{"formula": "dicalcium ruthenate (Ca₂RuO₄)", "sg": "P2₁/c", "case": "Al in dilute solid solution", "xc": "r²SCAN", "remark": "it replaces Ru", "E_sol at the solubility limit [eV]": -0.19, "solute misfit volume [Å³ per solute atom]": -7.0}
{"formula": "C12H7Cl4NO2S", "sg": "P-1", "xc": "r2SCAN+rVV10", "minimum H–N interatomic distance [angstrom]": 1.02, "minimum C–H interatomic distance [angstrom]": 1.08, "closest C–C contact distance [angstrom]": 1.38, "minimum O–S interatomic distance [angstrom]": 1.43, "minimum C–Cl interatomic distance [angstrom]": 1.72}